Calculated properties

r2SCAN+rVV10 run on HfGe2F8 (space group P-1) finished: theoretical bandgap energy = 5.19 eV
HSE06 run on Ba3GaBi3 (space group Cmce) finished: theoretical bandgap energy = 0.42 eV